Calculated properties

Q: What does PBEsol give for CoNiGeSi (space group Pmc21)?
A: The unit-cell volume is 98.05 Å³ and the number of atoms in the cell is 8.

Task: estimate the r2SCAN+U result for rhombohedral MgVO2 (space group R-3m, No. 166).
Answer: unit-cell volume (hexagonal axes) 115.9 Å³ and number of atoms in the cell 12

Q: What does SevenNet-l3i5 (machine-learned potential) give for CuAg2Sn (space group Fm-3m)?
A: The unit-cell volume (Z = 4) is 290.5 Å³.

Task: estimate the MACE-MPA-0 (machine-learned potential) result for kesterite-type Cu2ZnGeTe4.
Answer: unit-cell volume 453.7 Å³ and number of formula units Z 2

Q: What does r2SCAN give for hexagonal Zr4ZnGaN2 (space group P-6m2, No. 187)?
A: The unit-cell volume (8 atoms) is 129.4 Å³.

Task: estimate the SevenNet-l3i5 (machine-learned potential) result for BaIrAlO6 (space group P-31c).
Answer: unit-cell volume (18 atoms) 264.9 Å³

Q: What does r2SCAN+D4 give for 8H-SiC (space group P63mc)?
A: The unit-cell volume is 164.2 Å³ and the number of atoms in the cell is 16.

Task: estimate the PET-OMAD-S (machine-learned potential) result for hexagonal SrPd5 (space group P6/mmm, No. 191).
Answer: unit-cell volume 108.5 Å³ and number of formula units Z 1

Task: estimate the PET-OMat-S (machine-learned potential) result for tetragonal NiCo2Al3 (space group I4/mmm, No. 139).
Answer: unit-cell volume 282.5 Å³, number of atoms in the cell 24 and volume per atom 11.77 Å³

Q: What does HSE06 give for PbHf3O8 (space group Pmmm)?
A: The unit-cell volume (Z = 1) is 154.6 Å³ and the volume per atom is 12.88 Å³.

Task: estimate the r2SCAN result for tetragonal Ba2Sr2Cu (space group P4/mmm, No. 123).
Answer: unit-cell volume 252.0 Å³, number of formula units Z 1 and volume per atom 50.40 Å³

Task: estimate the r2SCAN result for trigonal DyYO2S (space group P3m1, No. 156).
Answer: unit-cell volume 81.95 Å³ and number of atoms in the cell 5

Q: What does rigid-ion Morse (force field) give for trigonal ordered Ge0.5Si0.5O2 (space group P-3m1, No. 164)?
A: The unit-cell volume is 226.8 Å³ and the number of atoms in the cell is 12.

Q: What does PBEsol give for cubic Li2AgSn (space group F-43m, No. 216)?
A: The unit-cell volume is 275.2 Å³, the number of atoms in the cell is 16 and the volume per atom is 17.20 Å³.

Task: estimate the PBEsol result for trigonal CuAl3 (space group P-3m1, No. 164).
Answer: unit-cell volume 58.96 Å³, number of formula units Z 1 and volume per atom 14.74 Å³

Task: estimate the r2SCAN+rVV10 result for rhombohedral Tl4Ce3S8 (space group R-3m, No. 166).
Answer: unit-cell volume (hexagonal axes) 1373 Å³, number of formula units Z 3 and volume per atom 30.51 Å³

Task: estimate the RPBE result for trigonal PbSi5Ge6 (space group P3m1, No. 156).
Answer: unit-cell volume (12 atoms) 296.3 Å³ and volume per atom 24.70 Å³

Q: What does r2SCAN give for hexagonal CoIn (space group P6/mmm, No. 191)?
A: The unit-cell volume (6 atoms) is 106.5 Å³.

Task: estimate the r2SCANh result for rhombohedral CaVO2 (space group R-3m, No. 166).
Answer: unit-cell volume (hexagonal axes, 12 atoms) 137.9 Å³

Task: estimate the r2SCAN result for orthorhombic In2AlAs3 (space group Imm2, No. 44).
Answer: unit-cell volume 317.0 Å³ and number of formula units Z 2

Task: estimate the rev-vdW-DF2 result for hexagonal SiP (space group P6_3/mmc, No. 194).
Answer: unit-cell volume 61.98 Å³ and number of formula units Z 2

Task: estimate the AM05 result for cubic ordered CsI0.25Br0.75 (space group Im-3m, No. 229).
Answer: unit-cell volume 677.1 Å³ and number of atoms in the cell 16

Q: What does r2SCAN give for tetragonal BeMgGe2P4 (space group I-4, No. 82)?
A: The unit-cell volume (Z = 2) is 315.0 Å³.

Task: estimate the HISS result for trigonal BaCaCu2P2 (space group P-3m1, No. 164).
Answer: unit-cell volume (6 atoms) 124.9 Å³

Q: What does LDA give for cubic Mg3P (space group Pm-3m, No. 221)?
A: The unit-cell volume is 71.82 Å³ and the number of formula units Z is 1.

Q: What does r2SCAN+rVV10 give for FrYSiS4 (space group P212121)?
A: The unit-cell volume is 755.7 Å³ and the number of atoms in the cell is 28.

Q: What does rev-vdW-DF2 give for rhombohedral AuIn2Sn2Sb (space group R3m, No. 160)?
A: The unit-cell volume (hexagonal axes, Z = 3) is 524.4 Å³.

Q: What does mBEEF give for tetragonal Li2SrGeSe4 (space group I-42m, No. 121)?
A: The unit-cell volume is 392.1 Å³ and the number of formula units Z is 2.

Task: estimate the r2SCAN+rVV10 result for fluorite-type SrBr2.
Answer: unit-cell volume (12 atoms) 398.0 Å³ and volume per atom 33.17 Å³

Q: What does r2SCAN+rVV10 give for monoclinic ScCl4 (space group C2/m, No. 12)?
A: The unit-cell volume is 604.6 Å³ and the number of formula units Z is 4.

Q: What does PET-MAD-S 1.6 (machine-learned potential) give for KBrF6 (space group R-3m)?
A: The unit-cell volume (hexagonal axes) is 358.1 Å³ and the number of formula units Z is 3.

Task: estimate the HSE06 result for CsBiS2 (space group R3m).
Answer: unit-cell volume (hexagonal axes, 12 atoms) 366.9 Å³